First-principles data

compound	symmetry	case	method	result
Ta$_2$WN$_3$	P-6m2	-	r2SCAN+SOC	density of states within about 0.4 eV of the Fermi level 0.313 states/eV per atom
TiHf2NbC4	P2/m	-	PBEsol	density of states within about 0.4 eV of the Fermi level 0.247 states/eV per atom
CdScPdNi	P-43m	-	PBEsol	density of states within about 0.4 eV of the Fermi level 0.564 states/eV per atom; energy relative to the F-43m order 22.42 meV/atom
Ti$_4$Ag$_3$AuGa$_8$	I4/mmm	-	PBEsol	density of states within about 0.4 eV of the Fermi level 0.455 states/eV per atom
W$_3$Mo$_8$	C2/m	-	r2SCAN+SOC	density of states within about 0.4 eV of the Fermi level 0.539 states/eV per atom
Ir$_2$Cu$_3$Al$_3$	P3m1	neutral V$_{\mathrm{Cu}}$ center (next to 4 Al, 3 Cu and 4 Ir), 32-atom cell	r²SCAN	density of states within about 0.4 eV of the Fermi level 0.357 states/eV per atom
LaCuIn	P31m	Mg$_{\mathrm{In}}$ center, 1 in 9	r2SCAN+SOC	density of states within about 0.4 eV of the Fermi level 0.635 states/eV per atom
Zr2Fe	I4/mmm	-	MS-B86bl	density of states within about 0.4 eV of the Fermi level 1.094 states/eV per atom; spin polarisation near the Fermi level 2.82 %; largest spin moment on one atom 1.308 μB
ScCu4In	F-43m	Zn substituting for Cu, 1 in 16	PBEsol	density of states within about 0.4 eV of the Fermi level 0.320 states/eV per atom
NbW$_3$Se$_6$Te$_2$	P-6m2	+1.6% uniaxial strain along [1-100]	r2SCAN+D3(BJ)	density of states within about 0.4 eV of the Fermi level 0.249 states/eV per atom; energy relative to the unstrained cell 0.763 meV/atom; uniaxial stress, positive in tension 1.233 GPa
BaMg$_2$Co	Cmcm	-	HSE06	density of states within about 0.4 eV of the Fermi level 0.440 states/eV per atom; spin polarisation near the Fermi level 5.83 %; largest spin moment on one atom 1.893 μB
MoN	Pm-3m	-	PBEsol	density of states within about 0.4 eV of the Fermi level 0.368 states/eV per atom